Calculations on Mn3Sn in P63/mmc with DFT-PBE yield a cell volume of 111.0 Å³ and a number of formula units Z of 2. With DFT-PBEsol, we obtain for Ba2TiPbO6 in Amm2 a unit cell volume (20 atoms) of 290.4 Å³ and a volume per atom of 14.52 Å³. Calculations on the rubidium cadmium iron fluoride Rb<sub>3</sub>CdFe<sub>2</sub>F<sub>9</sub> in C2 with r²SCAN+U yield a cell volume V of 461.4 Å³ and a number of formula units Z of 2. Calculations on HgCdSeTe in Pmm2 with PET-OMat-S (machine-learned potential) yield a volume of the conventional unit cell (4 atoms) of 133.8 Å³ and a volume per atom of 33.46 Å³. With DFT-PBEsol, we obtain for La6Al3GaGe2 in C2 a volume of the unit cell of 647.5 Å³ and a number of atoms in the cell of 24. Calculations on intermetallic Nd<sub>5</sub>CuBi<sub>3</sub> in P6<sub>3</sub>/mcm with r²SCAN+rVV10 yield a cell volume of 520.7 Å³ and a number of formula units Z of 2. Calculations on MgLaAu₂Zn₂ in No. 12 with mBEEF yield a volume of the conventional unit cell (12 atoms) of 244.9 Å³. With MACE-MPA-0 (machine-learned potential), we obtain for tetragonal La<sub>3</sub>Ni<sub>2</sub>O<sub>7</sub> a unit cell volume (24 atoms) of 305.8 Å³ and a volume per atom of 12.74 Å³.